According to r²SCAN, Cr2ZnC (P63/mmc) has an energy above hull of 73 meV/atom, a cohesive energy of 3.99 eV/atom, a states at Fermi level of 0.51 per eV per atom, an unenhanced Sommerfeld coefficient of 4.80 mJ/(mol K²) and a density of 6.67 g/cm³.
According to r²SCAN, BaMgIn (Pnma, orthorhombic) has an energy above hull of 25 meV/atom, a cohesive energy of 2.46 eV/atom, a states at Fermi level of 0.97 per eV per atom, an unenhanced Sommerfeld coefficient of 6.90 mJ/(mol K²) and a density of 4.57 g/cm³.
At the r²SCAN+rVV10 level, Ga₂SnSb (I4̄2d, tetragonal) shows an energy above hull of 100 meV/atom, a cohesive energy of 3.08 eV/atom, a states at Fermi level of 0.52 per eV per atom, an unenhanced Sommerfeld coefficient of 4.88 mJ/(mol K²), a density of 5.52 g/cm³ and a formation energy with spin-orbit coupling of -0.009 eV/atom.
According to r²SCAN, TiMo (Cmmm, orthorhombic) has an energy above hull of 44 meV/atom, a cohesive energy of 5.23 eV/atom, a states at Fermi level of 1.09 per eV per atom, an unenhanced Sommerfeld coefficient of 5.12 mJ/(mol K²) and a density of 7.47 g/cm³.
At the r²SCAN level, Pd₃ZnIn₂ (P4/mmm, tetragonal) shows an energy above hull of 25 meV/atom, a cohesive energy of 3.65 eV/atom, a states at Fermi level of 0.33 per eV per atom, an unenhanced Sommerfeld coefficient of 4.62 mJ/(mol K²) and a density of 10.45 g/cm³.
At the r²SCAN level, Lu₃Cu₄Si₄ (Immm, orthorhombic) shows an energy above hull of 0.0 meV/atom, a cohesive energy of 4.95 eV/atom, a states at Fermi level of 0.20 per eV per atom, an unenhanced Sommerfeld coefficient of 5.1 mJ/(mol K²) and a density of 8.51 g/cm³.
According to r²SCAN, Pd₅HgS (P4/mmm, tetragonal) has an energy above hull of 0.0 meV/atom, a cohesive energy of 3.66 eV/atom, a states at Fermi level of 0.33 per eV per atom, an unenhanced Sommerfeld coefficient of 5.53 mJ/(mol K²), a density of 11.44 g/cm³ and a formation energy with spin-orbit coupling of -0.251 eV/atom.
At the r²SCAN level, MnPt₉Al₂ (P4/mmm, tetragonal) shows an energy above hull of 18 meV/atom, a cohesive energy of 5.77 eV/atom, a states at Fermi level of 0.77 per eV per atom, an unenhanced Sommerfeld coefficient of 21.7 mJ/(mol K²), a density of 17.43 g/cm³ and a formation energy with spin-orbit coupling of -0.619 eV/atom.
According to r²SCAN+rVV10, La₄CoSb₂ (I4/mmm, tetragonal) has an energy above hull of 47 meV/atom, a cohesive energy of 4.82 eV/atom, a states at Fermi level of 0.75 per eV per atom, an unenhanced Sommerfeld coefficient of 12.39 mJ/(mol K²), a density of 6.63 g/cm³ and a formation energy with spin-orbit coupling of -0.889 eV/atom.
At the r²SCAN level, Mg₅Pd₆Pt (Immm, orthorhombic) shows an energy above hull of 27 meV/atom, a cohesive energy of 3.90 eV/atom, a states at Fermi level of 0.26 per eV per atom, an unenhanced Sommerfeld coefficient of 7.4 mJ/(mol K²), a density of 8.54 g/cm³ and a formation energy with spin-orbit coupling of -0.660 eV/atom.
According to r²SCAN, Zr₂Te (Pnma, orthorhombic) has an energy above hull of 1 meV/atom, a cohesive energy of 5.29 eV/atom, a states at Fermi level of 0.63 per eV per atom, an unenhanced Sommerfeld coefficient of 4.47 mJ/(mol K²), a density of 7.45 g/cm³ and a formation energy with spin-orbit coupling of -0.734 eV/atom.
According to r²SCAN, Zr₃Zn₂O (P4₁32, cubic) has an energy above hull of 57 meV/atom, a cohesive energy of 4.94 eV/atom, a states at Fermi level of 0.69 per eV per atom, an unenhanced Sommerfeld coefficient of 9.72 mJ/(mol K²) and a density of 7.20 g/cm³.